[r2SCAN] Ni5Cu2Sb [I4/mmm]: cell volume V (16 atoms) = 187.2 Å³, volume per atom = 11.70 Å³
[PBEsol] ZrSi3O8 [Cmmm]: cell volume V (Z = 2) = 216.9 Å³
[r2SCAN+rVV10] Tm5OsTe4 [I4/m]: cell volume V (Z = 2) = 555.4 Å³
[PBEsol] Fe3PtNi12 [P4/mmm]: cell volume V = 174.1 Å³, number of formula units Z = 1, volume per atom = 10.88 Å³
[r2SCAN] Ca₅TeSe₄ [Immm, no. 71]: cell volume V = 548.0 Å³, number of formula units Z = 2
[PBE] anti-Ruddlesden-Popper Ca4Sb2O [I4/mmm]: cell volume V (14 atoms) = 363.5 Å³, volume per atom = 25.96 Å³
[AM05] CaZrPd₂ [P4/mmm, no. 123]: cell volume V (4 atoms) = 80.39 Å³
[LDA] Cs₂NaCrF₆ [Fm3̄m, no. 225]: cell volume V (40 atoms) = 596.8 Å³, volume per atom = 14.92 Å³
[N12] Cu₄SnPbTe₆ [Cm, no. 8]: cell volume V = 693.7 Å³, number of formula units Z = 2, volume per atom = 28.91 Å³
[r2SCAN] RaSrLuTaO₆ [I4̄, no. 82]: cell volume V (Z = 2) = 291.0 Å³
[r2SCAN+U] VWO₅ [P4/n, no. 85]: cell volume V = 191.5 Å³, number of atoms in the cell = 14
[r2SCAN] SmFeSb₃ [Pbcm, no. 57]: cell volume V (40 atoms) = 974.0 Å³
[MACE-MPA-0 (machine-learned potential)] Hf₂WIrO₈ [Cmm2, no. 35]: cell volume V = 292.8 Å³, number of atoms in the cell = 24
[PET-OMAD-S (machine-learned potential)] SnSiGe2 [P3m1]: cell volume V = 98.89 Å³, number of formula units Z = 1
[r2SCAN+rVV10] LuCmTe3 [Cmcm]: cell volume V (20 atoms) = 627.0 Å³, volume per atom = 31.35 Å³
[PET-OMat-S (machine-learned potential)] HfTi₂N₂ [Immm, no. 71]: cell volume V = 124.6 Å³, number of atoms in the cell = 10
[r2SCAN] Ba₂CuAgGe₆ [Amm2, no. 38]: cell volume V (20 atoms) = 442.4 Å³, volume per atom = 22.12 Å³
[r2SCAN] Zr2Ni2Si3 [Cmcm]: cell volume V (Z = 4) = 410.2 Å³, volume per atom = 14.65 Å³
[r2SCAN] Rb₄RhO₅ [I4, no. 79]: cell volume V (20 atoms) = 395.4 Å³, volume per atom = 19.77 Å³
[PBEsol] B₂Al₄Sb₃As₃ [P3m1, no. 156]: cell volume V (Z = 1) = 266.7 Å³
[PBEsol] Cs₃RbKNaAs₂ [P3m1, no. 156]: cell volume V = 318.2 Å³, number of formula units Z = 1
[r2SCAN+rVV10] Ba₃Sn₂S₇ [P2₁/c, no. 14]: cell volume V (Z = 4) = 1381 Å³
[PBEsol] Zr₃AuZn₂ [P4/mmm, no. 123]: cell volume V (6 atoms) = 110.0 Å³
[HSE06] BaAu₂ [Cmmm, no. 65]: cell volume V (Z = 2) = 173.1 Å³, volume per atom = 28.84 Å³